First-principles data

Crystal	Space group	Case	Functional	Remark	Result	lab value
orthorhombic Si2Se	No. 63	nanosheet, number of layers: 1	rVV10	-	valence band maximum below the vacuum level 4.84 eV	-
hexagonal Zr2S	No. 194	uniaxially strained by -1.5% along [0001]	hybrid DFT (HSE06)	-	lowest ω_opt(Γ) (< 0 if imaginary) 92.48 1/cm	-
triclinic As3SeS2Cl3	No. 1	ordering with P1 symmetry, 40% of pairs unlike	rVV10	-	ΔEf -0.43 eV per atom	-
film of tetragonal MnF2(100) on tetragonal BaTiO3(110)	-	-	r2SCAN+rVV10	-	work of separation 1.52 J m⁻²; minimum distance across the interface d_min 1.89 Å; interface dipole barrier 0.729 eV	-
monoclinic Dy2NdCs3Te6	No. 12	-	hybrid DFT (HSE06)	4f levels left out	computed energy gap 1.88 eV	-
wurtzite carborundum	-	nitrogen substituting for carbon (N(C))	hybrid DFT (HSE06)	further charges may be stable	charge-state transition level (1+/0) referenced to the VBM 3.11 eV; donor ionization energy (1+/0) 0.05 eV	SiC (phase not stated): defect level below the conduction band 0.085 eV (for N, donor), defect level below the conduction band 0.07 eV (for N, donor)
orthorhombic ordered LaGe0.5Si0.5	No. 38	-	DFT (r2SCAN)	-	elastic modulus c44 43.8 GPa; elastic modulus c55 44.8 GPa; elastic modulus c66 63.6 GPa	-
orthorhombic Al2BN2P	No. 44	-	DFT (r2SCAN)	-	conduction-band effective mass 0.33 mₑ	-